[r2SCAN meta-GGA] PtPd2Tl (space group C2/m): volume of the conventional unit cell (8 atoms) = 133.0 Å³
[rev-vdW-DF2] MoSSe (space group P-3m1): unit cell volume (Z = 2) = 117.4 Å³
[MS-PBEl] Cd6S4SeTe (space group P3m1): unit-cell volume (12 atoms) = 336.4 Å³
[DFT (PBE)] Ga2Al2PN3 (space group Fmm2): unit cell volume = 422.8 Å³, number of formula units Z = 4